First-principles data

Formula, measured, Functional, Remark, Result
film of orthorhombic AlTaO4(010) on tetragonal CaO2(001), -, r2SCAN+rVV10, -, interfacial work of separation 1.18 J/m^2; minimum interfacial distance 2.08 Å; interface dipole potential 1.10 eV
film of pyrochlore Bi2Ir2O7(100) on tetragonal TiAlN2(001) [rock salt (100)], -, r2SCAN+rVV10, -, interfacial work of separation 3.09 J/m^2; minimum interfacial distance 1.71 Å; contact potential across the interface 3.09 eV
film of trigonal Ag2F(10-10) on tetragonal CuInS2(101), -, r2SCAN+rVV10, this method failed a lab check: work of separation, interfacial work of separation 1.23 J/m^2
"film of orthorhombic BaB2Se6(001) on rhombohedral Ca2PI(0001), lattice match 2", -, r2SCAN+rVV10, -, interfacial work of separation 0.132 J/m^2; minimum interfacial distance 3.62 Å; interface dipole potential 0.118 eV
film of rhombohedral PtTe(0001) on orthorhombic Ir2Si(001), -, r2SCAN+rVV10, -, interfacial work of separation 1.51 J/m^2; minimum interfacial distance 2.52 Å; contact potential across the interface -0.30 eV
CuZn(110)–HfO2(101) (tetragonal zirconia structure) interface, -, r2SCAN+rVV10, this method failed a lab check: a work of adhesion's change between two substrates, interfacial work of separation 0.730 J/m^2; metal–substrate work of adhesion W_a (not exceeding 2σ_metal) 0.730 J/m^2; equilibrium contact angle 123 deg
Cr(110)–Al2O3(11−20) (corundum structure) interface, "Cr on Al2O3: work of adhesion 2.02 J/m² (single crystal, (0001) face, liquid metal)", r2SCAN+rVV10, this method failed a lab check: a work of adhesion's change between two substrates, interfacial work of separation 2.24 J/m^2; metal–substrate work of adhesion W_a (not exceeding 2σ_metal) 2.24 J/m^2; equilibrium contact angle 107 deg
film of cubic BaO(100) on cubic GaN(100), -, r2SCAN+rVV10, -, interfacial work of separation 1.80 J/m^2; minimum interfacial distance 1.87 Å; interface dipole potential -2.47 eV
CoAl(110)–KCl(110) (rock salt type) interface, -, r2SCAN+rVV10, this method failed a lab check: a work of adhesion's change between two substrates, interfacial work of separation 0.38 J/m^2; metal–substrate work of adhesion W_a (not exceeding 2σ_metal) 0.38 J/m^2; equilibrium contact angle 149 deg
I41/amd MoB(001) on Fm-3m NdSe(100), -, r2SCAN+rVV10, -, interfacial work of separation 1.89 J/m^2; minimum interfacial distance 2.64 Å; contact potential across the interface 2.16 eV
film of trigonal BaZnO2(0001) on hexagonal MoTe2(0001), -, r2SCAN+rVV10, -, interfacial work of separation 0.46 J/m^2; minimum interfacial distance 2.81 Å; interface dipole potential 0.11 eV
Pnma Sb2Se3(100) on P-4m2 InGaP2(100) [zincblende (110)], -, r2SCAN+rVV10, -, interfacial work of separation 0.40 J/m^2; minimum interfacial distance 2.81 Å; interface dipole potential -0.31 eV
film of cubic CaS(100) on spinel Co3O4(100), -, r2SCAN+rVV10, -, interfacial work of separation 1.74 J/m^2; minimum interfacial distance 2.23 Å; interface dipole potential -1.57 eV
"film of tetragonal Sn(110) on WC-type MoP(10-11), lattice match 2", -, r2SCAN+rVV10, -, interfacial work of separation 2.52 J/m^2; minimum interfacial distance 2.76 Å; contact potential across the interface 0.158 eV
film of tetragonal AgTcO4(001) on cubic Ho2O3(100), -, r2SCAN+rVV10, -, interfacial work of separation 1.07 J/m^2; minimum interfacial distance 2.08 Å; interface dipole potential -0.40 eV
I-42d CuGaSe2(101) on P63/mmc InGaO3(11-20), -, r2SCAN+rVV10, -, interfacial work of separation 0.99 J/m^2; minimum interfacial distance 1.79 Å; interface dipole potential 1.00 eV
film of cubic PbSe(100) on stannite Cu2CdGeTe4(001), -, r2SCAN+rVV10, -, interfacial work of separation 0.52 J/m^2; minimum interfacial distance 2.42 Å; interface dipole potential -0.46 eV
film of orthorhombic ScGe2(010) on orthorhombic InPO4(011), -, r2SCAN+rVV10, this method failed a lab check: work of separation, interfacial work of separation 2.43 J/m^2
film of cubic CoSi2(110) on cubic MnSe(100), -, r2SCAN+rVV10, this method failed a lab check: work of separation, interfacial work of separation 1.18 J/m^2
"film of cubic AlAs(110) on hexagonal MoSe2(0001), lattice match 2", -, r2SCAN+rVV10, -, interfacial work of separation 0.253 J/m^2; minimum interfacial distance 3.56 Å; interface dipole potential -0.0389 eV
film of cubic RuAl(110) on bcc Mo(110), -, r2SCAN+rVV10, -, interfacial work of separation 5.16 J/m^2; minimum interfacial distance 2.43 Å; contact potential across the interface 0.152 eV
"film of hexagonal HfB2(0001) on 4H SiC(0001)B, lattice match 3", -, r2SCAN+rVV10, this method failed a lab check: work of separation, interfacial work of separation 6.20 J/m^2
Fd-3m LuRh2(111) on P42/mnm CoGa3(111), -, r2SCAN+rVV10, -, interfacial work of separation 3.30 J/m^2; minimum interfacial distance 2.46 Å; contact potential across the interface 0.79 eV
film of orthorhombic PbBi2S4(001) on cubic GaAs(110), -, r2SCAN+rVV10, -, interfacial work of separation 0.722 J/m^2; minimum interfacial distance 2.23 Å; interface dipole potential 0.480 eV
film of tetragonal ZrO2(101) on rhombohedral MoS2(0001), -, r2SCAN+rVV10, -, interfacial work of separation 0.36 J/m^2; minimum interfacial distance 2.92 Å; interface dipole potential 0.00 eV
film of hexagonal YB2(10-10) on fcc Cu(111), -, r2SCAN+rVV10, -, interfacial work of separation 3.81 J/m^2; minimum interfacial distance 1.94 Å; contact potential across the interface 0.0472 eV
film of hexagonal TiB2(10-12) on orthorhombic Na2PtO2(001), -, r2SCAN+rVV10, this method failed a lab check: work of separation, interfacial work of separation 1.37 J/m^2
film of rhombohedral Ge4As2Te7(0001) on rhombohedral Ga2O3(0001), -, r2SCAN+rVV10, -, interfacial work of separation 0.510 J/m^2; minimum interfacial distance 2.85 Å; interface dipole potential -1.10 eV
film of hexagonal CdSe(10-10) on hexagonal Na3P(0001), -, r2SCAN+rVV10, -, interfacial work of separation 0.86 J/m^2; minimum interfacial distance 2.52 Å; interface dipole potential 2.38 eV
film of rhombohedral Ba2NF(01-12) on hexagonal BeO(10-10), -, r2SCAN+rVV10, -, interfacial work of separation 0.29 J/m^2; minimum interfacial distance 3.09 Å; interface dipole potential 0.15 eV
film of rhombohedral LiPb(11-20) on pyrochlore La2Zr2O7(110), -, r2SCAN+rVV10, this method failed a lab check: work of separation, interfacial work of separation 0.58 J/m^2
film of tetragonal MgH2(101) on grossite CaAl4O7(100), -, r2SCAN+rVV10, -, interfacial work of separation 1.14 J/m^2; minimum interfacial distance 1.65 Å; interface dipole potential 0.774 eV